First-principles data

formula & symmetry & functional & result \\
\hline
C5 Hf4 Ta1 (10-110) & R-3m & r2SCAN & adsorption energy of O by r2SCAN -0.047 eV \\
Pt2 Th1 (001) & I4/mmm & r2SCAN & adsorption energy of O by r2SCAN -0.89 eV; adsorption energy of OH by r2SCAN -1.03 eV; adsorption energy of O less that of OH by r2SCAN 0.14 eV \\